First-principles data

* Ag2AuAlF6 (space group C2/m, no. 12): r2SCAN meta-GGA vibrational entropy (50 K) 43 J/(mol K), vibrational entropy (100 K) 107 J/(mol K), vibrational entropy (200 K) 213 J/(mol K), vibrational entropy (298 K) 292 J/(mol K), vibrational entropy (600 K) 451 J/(mol K), vibrational entropy (1000 K) 575 J/(mol K)
* strontium monofluorophosphate (SrPO3F) (space group P21/c, no. 14): r2SCAN meta-GGA vibrational entropy (50 K) 10.2 J/(mol K), vibrational entropy (100 K) 37.2 J/(mol K), vibrational entropy (200 K) 86.4 J/(mol K), vibrational entropy (298 K) 124.8 J/(mol K), vibrational entropy (600 K) 208.2 J/(mol K), vibrational entropy (1000 K) 278.4 J/(mol K)
* Ba2InSbO (space group P21/m, no. 11): r2SCAN+rVV10 vibrational entropy (50 K) 38.0 J/(mol K), vibrational entropy (100 K) 91.5 J/(mol K), vibrational entropy (200 K) 163.0 J/(mol K), vibrational entropy (298 K) 209.0 J/(mol K), vibrational entropy (600 K) 294.0 J/(mol K), vibrational entropy (1000 K) 357.0 J/(mol K)
* Mg3ZnO4 (space group P4/mmm, no. 123): r2SCAN meta-GGA vibrational entropy (50 K) 2.4 J/(mol K), vibrational entropy (100 K) 17.6 J/(mol K), vibrational entropy (200 K) 72.0 J/(mol K), vibrational entropy (298 K) 126.4 J/(mol K), vibrational entropy (600 K) 247.2 J/(mol K), vibrational entropy (1000 K) 344.0 J/(mol K)
* iron(IV) fluoride (FeF4) (space group P21/c, no. 14): r2SCAN+U+rVV10 vibrational entropy (50 K) 9.5 J/(mol K), vibrational entropy (100 K) 32.0 J/(mol K), vibrational entropy (200 K) 77.5 J/(mol K), vibrational entropy (298 K) 114.5 J/(mol K), vibrational entropy (600 K) 191.5 J/(mol K), vibrational entropy (1000 K) 252.5 J/(mol K)
* Hf3Ni20B6 (space group Fm-3m): r2SCAN meta-GGA vibrational entropy (50 K) 38 J/(mol K), vibrational entropy (100 K) 177 J/(mol K), vibrational entropy (200 K) 476 J/(mol K), vibrational entropy (298 K) 708 J/(mol K), vibrational entropy (600 K) 1172 J/(mol K), vibrational entropy (1000 K) 1531 J/(mol K)
* RaAc2PtO5 (space group P4/mbm): r2SCAN meta-GGA vibrational entropy (50 K) 36.9 J/(mol K), vibrational entropy (100 K) 98.1 J/(mol K), vibrational entropy (200 K) 198.9 J/(mol K), vibrational entropy (298 K) 271.8 J/(mol K), vibrational entropy (600 K) 416.7 J/(mol K), vibrational entropy (1000 K) 528.3 J/(mol K)
* LaTiAsO2 (space group Cmcm, no. 63): r2SCAN meta-GGA vibrational entropy (50 K) 8.0 J/(mol K), vibrational entropy (100 K) 34.0 J/(mol K), vibrational entropy (200 K) 87.0 J/(mol K), vibrational entropy (298 K) 127.0 J/(mol K), vibrational entropy (600 K) 207.5 J/(mol K), vibrational entropy (1000 K) 269.5 J/(mol K)
* PbPdF4 (space group I4/mcm, no. 140): r2SCAN meta-GGA vibrational entropy (50 K) 25.2 J/(mol K), vibrational entropy (100 K) 68.4 J/(mol K), vibrational entropy (200 K) 138.0 J/(mol K), vibrational entropy (298 K) 188.4 J/(mol K), vibrational entropy (600 K) 286.2 J/(mol K), vibrational entropy (1000 K) 361.2 J/(mol K)
* Mg6Se5S (space group C2/m, no. 12): r2SCAN meta-GGA vibrational entropy (50 K) 28 J/(mol K), vibrational entropy (100 K) 115 J/(mol K), vibrational entropy (200 K) 271 J/(mol K), vibrational entropy (298 K) 379 J/(mol K), vibrational entropy (600 K) 582 J/(mol K), vibrational entropy (1000 K) 733 J/(mol K)
* Ba2AuN2 (space group C2/c, no. 15): r2SCAN meta-GGA vibrational entropy (50 K) 43.5 J/(mol K), vibrational entropy (100 K) 90.0 J/(mol K), vibrational entropy (200 K) 153.5 J/(mol K), vibrational entropy (298 K) 196.0 J/(mol K), vibrational entropy (600 K) 276.0 J/(mol K), vibrational entropy (1000 K) 337.5 J/(mol K)
* kyanite-type Al2GeO5 (space group P-1, no. 2): r2SCAN meta-GGA vibrational entropy (50 K) 1.6 J/(mol K), vibrational entropy (100 K) 12.8 J/(mol K), vibrational entropy (200 K) 53.6 J/(mol K), vibrational entropy (298 K) 97.6 J/(mol K), vibrational entropy (600 K) 207.2 J/(mol K), vibrational entropy (1000 K) 300.8 J/(mol K)
* Zn2TeSe (space group Cm, no. 8): r2SCAN+rVV10 vibrational entropy (50 K) 23.2 J/(mol K), vibrational entropy (100 K) 60.4 J/(mol K), vibrational entropy (200 K) 116.8 J/(mol K), vibrational entropy (298 K) 154.0 J/(mol K), vibrational entropy (600 K) 222.0 J/(mol K), vibrational entropy (1000 K) 272.8 J/(mol K)
* GaSiAsS (space group P3m1, no. 156): r2SCAN+rVV10 vibrational entropy (50 K) 11.2 J/(mol K), vibrational entropy (100 K) 34.4 J/(mol K), vibrational entropy (200 K) 77.6 J/(mol K), vibrational entropy (298 K) 110.8 J/(mol K), vibrational entropy (600 K) 175.6 J/(mol K), vibrational entropy (1000 K) 225.6 J/(mol K)
* zinc aluminate spinel (ZnAl2O4): r2SCAN meta-GGA vibrational entropy (50 K) 2.1 J/(mol K), vibrational entropy (100 K) 13.3 J/(mol K), vibrational entropy (200 K) 50.4 J/(mol K), vibrational entropy (298 K) 90.3 J/(mol K), vibrational entropy (600 K) 188.3 J/(mol K), vibrational entropy (1000 K) 271.6 J/(mol K); vs observed: standard entropy 87 J/(mol K) (cubic, 298 K)
* AgBi5Te8 (space group F-43m): r2SCAN+rVV10 vibrational entropy (50 K) 192 J/(mol K), vibrational entropy (100 K) 381 J/(mol K), vibrational entropy (200 K) 606 J/(mol K), vibrational entropy (298 K) 742 J/(mol K), vibrational entropy (600 K) 986 J/(mol K), vibrational entropy (1000 K) 1163 J/(mol K)